First-principles data

CaCuP [P6₃/mmc] by AM05 => unit cell volume 108.5 Å³, number of formula units Z 2
In₂B₃As₂Sb₃ [Cm] by PBEsol => cell volume V (20 atoms) 406.8 Å³
HfNb₅VN₇ [I4mm] by PBEsol => conventional cell volume 291.1 Å³, number of formula units Z 2
Ga₃N₂Sb [P3m1] by PBEsol => cell volume (12 atoms) 188.8 Å³, volume per atom 15.74 Å³
Hg₆S₅Se [P3m1] by LDA => volume of the conventional unit cell 302.2 Å³, number of atoms in the cell 12
Y₆RhAg₅ [Cmmm] by r2SCAN => unit cell volume (Z = 2) 555.4 Å³
HfSi₅N₈ [I4̄] by PET-MAD-S 1.6 (machine-learned potential) => unit-cell volume 292.7 Å³, number of formula units Z 2
beryllia [F4̄3m] by PET-MAD-S 1.6 (machine-learned potential) => unit cell volume (Z = 4) 54.62 Å³
antiperovskite Mg3AsN [Pm-3m] by r2SCAN => cell volume V 74.55 Å³, number of atoms in the cell 5
MgHfSi₂O₇ [C2] by PBE => unit cell volume 257.7 Å³, number of formula units Z 2
SnSeS₄ [P2/m] by BEEF-vdW => cell volume (Z = 1) 147.9 Å³, volume per atom 24.65 Å³
NbNi₇ [P6̄m2] by PET-OMat-S (machine-learned potential) => unit cell volume 92.74 Å³, number of formula units Z 1
brookite titania by r²SCAN+rVV10 => unit cell volume 255.6 Å³, number of atoms in the cell 24
lanthanum yttriate [P6̄m2] by SOGGA => unit-cell volume (5 atoms) 100.5 Å³
molybdenum by PBE => unit cell volume (2 atoms) 31.52 Å³
scandium monosilicate [Cmc2₁] by MACE-MPA-0 (machine-learned potential) => volume of the unit cell (32 atoms) 374.7 Å³